Computed values

Within DFT (r2SCAN), Y₆Au₂Se₃S (C2/m, #12) is found to have a sulfur 3p occupation number per atom of 4.7 and a mean energy of the filled sulfur 3p states measured from the Fermi level of -5.20 eV.
Tl₃Sr₂CeSe₆ (C2/m, #12) was studied in r²SCAN+rVV10, where its thallium 6s occupation number per atom equals 1.8, its mean energy of the filled thallium 6s states measured from the Fermi level equals -4.09 eV, its thallium 6p occupation number per atom equals 1.0, its cerium 5d occupation number per atom equals 2.2, its cerium 4f occupation number per atom equals 1.0 and its mean energy of the filled cerium 4f states measured from the Fermi level equals -0.76 eV.
Within DFT (r2SCAN), LaSiP (Cmcm) is found to have a lanthanum 5d occupation number per atom of 2.0, a lanthanum 4f occupation number per atom of 0.2, a mean energy of the filled lanthanum 4f states measured from the Fermi level of -1.90 eV, a silicon 3p occupation number per atom of 2.7, a phosphorus 3p occupation number per atom of 3.7 and a mean energy of the filled phosphorus 3p states measured from the Fermi level of -3.08 eV.
La₂CoAu (R-3m, #166) was studied in DFT (r2SCAN), where its lanthanum 5d occupation number per atom equals 2.2, its mean energy of the filled lanthanum 5d states measured from the Fermi level equals -1.92 eV, its lanthanum 4f occupation number per atom equals 0.2, its mean energy of the filled lanthanum 4f states measured from the Fermi level equals -1.29 eV, its cobalt 3d occupation number per atom equals 8.0 and its mean energy of the filled cobalt 3d states measured from the Fermi level equals -1.24 eV.
Within DFT (r2SCAN), LiN3 (C2/m) is found to have a nitrogen 2p occupation number per atom of 3.3 and a normalized first moment of the occupied N 2p projected density of states about the VBM of -4.63 eV.
Mg5AuIn2 (Pbam) was studied in DFT (r2SCAN), where its gold 5d occupation number per atom equals 9.8, its mean energy of the filled gold 5d states measured from the Fermi level equals -5.06 eV, its indium 5s occupation number per atom equals 1.7, its mean energy of the filled indium 5s states measured from the Fermi level equals -5.61 eV, its indium 5p occupation number per atom equals 3.3 and its mean energy of the filled indium 5p states measured from the Fermi level equals -2.67 eV.
C10H14DyN3O10 (P-1) was studied in r²SCAN+rVV10, where its nitrogen 2p occupation number per atom equals 2.4, its normalized first moment of the occupied N 2p projected density of states about the VBM equals -6.79 eV, its hydrogen 1s occupation number per atom equals 0.6, its normalized first moment of the occupied H 1s projected density of states about the VBM equals -6.08 eV, its dysprosium 5d occupation number per atom equals 1.2 and its normalized first moment of the occupied Dy 5d projected density of states about the VBM equals -5.20 eV.
C₁₅H₁₄N₂OS₂ (P-1, #2) was studied in r²SCAN+rVV10, where its nitrogen 2p occupation number per atom equals 3.4, its normalized first moment of the occupied N 2p projected density of states about the VBM equals -6.48 eV, its sulfur 3p occupation number per atom equals 4.1 and its normalized first moment of the occupied S 3p projected density of states about the VBM equals -2.26 eV.
PtAlRhO₆ (P-31c, #163) was studied in DFT (r2SCAN), where its oxygen 2p occupation number per atom equals 4.9 and its mean energy of the filled oxygen 2p states measured from the Fermi level equals -4.14 eV.
Ra3CoTa2O9 (P-3m1) was studied in r²SCAN+U, where its cobalt 3d occupation number per atom equals 7.2, its normalized first moment of the occupied Co 3d projected density of states about the VBM equals -2.59 eV, its tantalum 5d occupation number per atom equals 2.5, its normalized first moment of the occupied Ta 5d projected density of states about the VBM equals -3.47 eV, its oxygen 2p occupation number per atom equals 5.1 and its normalized first moment of the occupied O 2p projected density of states about the VBM equals -2.14 eV.
Dy2Rh3Sn5 (Cmc21) was studied in DFT (r2SCAN), where its tin 5p occupation number per atom equals 2.6 and its mean energy of the filled tin 5p states measured from the Fermi level equals -3.17 eV.
Mg₂AlSn (P2₁/m, #11) was studied in DFT (r2SCAN), where its aluminum 3p occupation number per atom equals 2.9, its mean energy of the filled aluminum 3p states measured from the Fermi level equals -2.84 eV, its tin 5s occupation number per atom equals 1.6, its mean energy of the filled tin 5s states measured from the Fermi level equals -7.86 eV, its tin 5p occupation number per atom equals 3.6 and its mean energy of the filled tin 5p states measured from the Fermi level equals -3.16 eV.
Within r²SCAN+rVV10, C₈H₁₀O₂ (P2₁/c, #14) is found to have a carbon 2p occupation number per atom of 2.8, a normalized first moment of the occupied C 2p projected density of states about the VBM of -4.98 eV, a hydrogen 1s occupation number per atom of 0.7, a normalized first moment of the occupied H 1s projected density of states about the VBM of -5.64 eV, an oxygen 2p occupation number per atom of 4.6 and a normalized first moment of the occupied O 2p projected density of states about the VBM of -4.96 eV.
Cs₂MgSnS₄ (I-4, #82) was studied in r²SCAN+rVV10, where its cesium 5p occupation number per atom equals 6.0, its normalized first moment of the occupied Cs 5p projected density of states about the VBM equals -7.16 eV, its tin 5s occupation number per atom equals 1.1, its normalized first moment of the occupied Sn 5s projected density of states about the VBM equals -7.69 eV, its tin 5p occupation number per atom equals 2.0 and its sulfur 3p occupation number per atom equals 5.1.
Tl₃PuSb₂Se₆ (C2/m, #12) was studied in r²SCAN+rVV10, where its thallium 6s occupation number per atom equals 1.9, its normalized first moment of the occupied Tl 6s projected density of states about the VBM equals -4.81 eV, its thallium 6p occupation number per atom equals 1.0, its plutonium 6d occupation number per atom equals 2.1, its plutonium 5f occupation number per atom equals 5.3 and its normalized first moment of the occupied Pu 5f projected density of states about the VBM equals -0.52 eV.
Within DFT (r2SCAN), Co₂TiGa (Fm-3m, #225) is found to have a cobalt 3d occupation number per atom of 7.9, a mean energy of the filled cobalt 3d states measured from the Fermi level of -2.38 eV, a titanium 3d occupation number per atom of 3.0, a mean energy of the filled titanium 3d states measured from the Fermi level of -2.54 eV, a gallium 4s occupation number per atom of 1.2 and a mean energy of the filled gallium 4s states measured from the Fermi level of -7.87 eV.
K2GeCl4F2 (C2/m) was studied in DFT (r2SCAN), where its potassium 3p occupation number per atom equals 6.0, its normalized first moment of the occupied K 3p projected density of states about the VBM equals -11.37 eV, its germanium 4s occupation number per atom equals 0.9, its normalized first moment of the occupied Ge 4s projected density of states about the VBM equals -8.45 eV, its germanium 4p occupation number per atom equals 1.0 and its normalized first moment of the occupied Ge 4p projected density of states about the VBM equals -4.14 eV.
Within DFT (r2SCAN), K₃Li₂PtF₉ (P-3m1, #164) is found to have a potassium 3p occupation number per atom of 6.0, a normalized first moment of the occupied K 3p projected density of states about the VBM of -10.25 eV, a platinum 5d occupation number per atom of 7.4, a normalized first moment of the occupied Pt 5d projected density of states about the VBM of -3.17 eV, a fluorine 2p occupation number per atom of 5.7 and a normalized first moment of the occupied F 2p projected density of states about the VBM of -2.31 eV.
Within DFT (r2SCAN), La₃CuO₆ (Cmc2₁, #36) is found to have a lanthanum 5d occupation number per atom of 1.1, a normalized first moment of the occupied La 5d projected density of states about the VBM of -2.40 eV, a lanthanum 4f occupation number per atom of 0.2, a normalized first moment of the occupied La 4f projected density of states about the VBM of -1.49 eV, a copper 3d occupation number per atom of 9.0 and a normalized first moment of the occupied Cu 3d projected density of states about the VBM of -3.36 eV.
K10Se4S (I4/m) was studied in r²SCAN+rVV10, where its potassium 3p occupation number per atom equals 6.0, its normalized first moment of the occupied K 3p projected density of states about the VBM equals -13.14 eV, its selenium 4p occupation number per atom equals 5.4, its normalized first moment of the occupied Se 4p projected density of states about the VBM equals -0.21 eV, its sulfur 3p occupation number per atom equals 5.4 and its normalized first moment of the occupied S 3p projected density of states about the VBM equals -0.26 eV.
Within DFT (r2SCAN), CsGdP4O12 (P21/c) is found to have a phosphorus 3p occupation number per atom of 1.1, a normalized first moment of the occupied P 3p projected density of states about the VBM of -5.42 eV, an oxygen 2p occupation number per atom of 5.0 and a normalized first moment of the occupied O 2p projected density of states about the VBM of -2.65 eV.
PtAlSn (F-43m, #216) was studied in DFT (r2SCAN), where its tin 5p occupation number per atom equals 2.6 and its mean energy of the filled tin 5p states measured from the Fermi level equals -3.86 eV.
Within DFT (r2SCAN), Ba₂Au₃Ga₄Bi (P-4m2, #115) is found to have a barium 5p occupation number per atom of 6.0, a mean energy of the filled barium 5p states measured from the Fermi level of -13.67 eV, a gold 5d occupation number per atom of 9.6, a mean energy of the filled gold 5d states measured from the Fermi level of -4.82 eV, a gallium 4s occupation number per atom of 1.5 and a mean energy of the filled gallium 4s states measured from the Fermi level of -5.97 eV.
Zr₂PtIn (P4/mmm, #123) was studied in DFT (r2SCAN), where its indium 5p occupation number per atom equals 2.3 and its mean energy of the filled indium 5p states measured from the Fermi level equals -2.65 eV.